Simulation summary

Calculations on Li4SrBi2 (R-3m) with r²SCAN yield a 50 K vibrational entropy of 38.5 J/(mol K), a 100 K vibrational entropy of 93.1 J/(mol K), a 200 K vibrational entropy of 179.2 J/(mol K), a 298 K vibrational entropy of 240.1 J/(mol K), a 600 K vibrational entropy of 356.3 J/(mol K) and a 1000 K vibrational entropy of 443.8 J/(mol K).